DFT results

r2SCAN gives CeFeSi2 (P-1) a net magnetic moment of 0.00 μB/formula unit.

HSE06 gives BiBO3 (bismuth orthoborate) (P213) a net magnetic moment of 0.00 μB/formula unit.

WC predicts that MnFe3PtNi3 (P4mm) (remark: another spin order may be lower) has a net magnetic moment of 14.36 μB/formula unit.

r2SCAN gives Sc37Si30S7 (C2/m) (remark: the magnetic order is undecided) a net magnetic moment of 0.00 μB/formula unit.

r2SCAN predicts that Ba6AuInN2 (P-6m2) has a net magnetic moment of 0.00 μB/formula unit.

r2SCAN+rVV10 predicts that AgBiS (Pnma) has a net magnetic moment of 0.00 μB/formula unit.

r2SCAN+rVV10 predicts that SrBr2·2H2O (C2/c) has a net magnetic moment of 0.00 μB/formula unit.

PBEsol predicts that Fe3Ga2 (R-3m) has a net magnetic moment of 6.14 μB/formula unit.

r2SCAN gives V2WAu2C2 (P63/mmc) (remark: the magnetic order is undecided) a net magnetic moment of 0.00 μB/formula unit.

r2SCAN predicts that YTi2Ga2 (I4/mmm) (remark: other calculations of this phase find no net moment) has a net magnetic moment of 2.22 μB/formula unit.

r2SCAN+U gives NaMnNpBr6 (P-31c) a net magnetic moment of 0.00 μB/formula unit.

r2SCAN predicts that PdAsO4·H2O (C2/c) has a net magnetic moment of 0.00 μB/formula unit.

r2SCAN predicts that TiIrGe (Pnma) has a net magnetic moment of 0.00 μB/formula unit.

r2SCAN+rVV10 gives Cs2Na2NpTe4 (C2/m) a net magnetic moment of 0.00 μB/formula unit.

r2SCAN+rVV10 gives Ba10In12OSe9 (Cm) a net magnetic moment of 0.00 μB/formula unit.

r2SCAN gives HfTa2W2C5 (P3m1) a net magnetic moment of 0.00 μB/formula unit.